Simulation summary

According to r²SCAN+U, MnPtSbO6 (space group C2/c, no. 15) has an onset of opposite-spin states below the top of the valence band of 0.16 eV and an opposite-spin conduction band edge above the CBM of 2.02 eV.
At the r²SCAN+rVV10 level, Rb3Y2PuSe6 (space group C2/m, no. 12) shows an onset of opposite-spin states below the top of the valence band of 0.96 eV and an opposite-spin conduction band edge above the CBM of 0.59 eV.
At the r²SCAN+U level, NaCd2PuO6 (space group R3, no. 146) shows an onset of opposite-spin states below the top of the valence band of 0.05 eV and an opposite-spin conduction band edge above the CBM of 0.26 eV.
At the r2SCAN level, EuY2TaO7 (space group Cmcm, no. 63) shows an onset of opposite-spin states below the top of the valence band of 0.50 eV and an opposite-spin conduction band edge above the CBM of 3.10 eV.
At the r²SCAN+rVV10 level, ReCl2F6 (space group Pc) shows an onset of opposite-spin states below the top of the valence band of 0.28 eV and an opposite-spin conduction band edge above the CBM of 0.37 eV.
According to r²SCAN+U, Na5Fe3F14 (space group P4/mnc) has an onset of opposite-spin states below the top of the valence band of 0.21 eV and an opposite-spin conduction band edge above the CBM of 0.20 eV.
According to r²SCAN+U, Tl2PbPu3O12 (space group P-1, no. 2) has an onset of opposite-spin states below the top of the valence band of 0.01 eV and an opposite-spin conduction band edge above the CBM of 0.08 eV.
At the r²SCAN+U level, MnTa3(PO4)6 (space group P1, no. 1) shows an onset of opposite-spin states below the top of the valence band of 1.08 eV and an opposite-spin conduction band edge above the CBM of 1.74 eV.